{"formula": "Zr4CuAl", "sg": "P4/mcc", "xc": "r2SCAN meta-GGA", "mean Zr Bader volume [Å³]": 19.7, "mean Cu Bader volume [Å³]": 19.6, "mean Al Bader volume [Å³]": 21.5}
{"formula": "NaBC6H3F5", "sg": "P21", "xc": "r2SCAN+rVV10", "mean Na Bader volume [Å³]": 9.0, "mean B Bader volume [Å³]": 3.3, "mean C Bader volume [Å³]": 8.8, "mean H Bader volume [Å³]": 10.4, "mean F Bader volume [Å³]": 15.0}
{"formula": "C9H14N2O6", "sg": "P21", "xc": "r2SCAN+rVV10", "mean C Bader volume [Å³]": 7.8, "mean H Bader volume [Å³]": 4.6, "mean O Bader volume [Å³]": 16.3, "mean N Bader volume [Å³]": 12.6}
{"formula": "RbPbNbSe4", "sg": "P21/m", "xc": "r2SCAN+rVV10", "mean Rb Bader volume [Å³]": 29.0, "mean Pb Bader volume [Å³]": 25.9, "mean Nb Bader volume [Å³]": 15.5, "mean Se Bader volume [Å³]": 38.6}
{"formula": "Sc4Pd3Pt2", "sg": "C2/m", "xc": "r2SCAN meta-GGA", "mean Sc Bader volume [Å³]": 10.4, "mean Pd Bader volume [Å³]": 21.2, "mean Pt Bader volume [Å³]": 25.4}
{"formula": "V3Zn", "sg": "Cmmm", "xc": "r2SCAN meta-GGA", "mean V Bader volume [Å³]": 12.9, "mean Zn Bader volume [Å³]": 14.9}
{"formula": "Ag5Ga", "sg": "C2/m", "xc": "r2SCAN meta-GGA", "mean Ag Bader volume [Å³]": 17.3, "mean Ga Bader volume [Å³]": 15.5}
{"formula": "TiV2Fe3", "sg": "P4/mmm", "xc": "r2SCAN meta-GGA", "mean Ti Bader volume [Å³]": 10.2, "mean V Bader volume [Å³]": 10.8, "mean Fe Bader volume [Å³]": 15.4}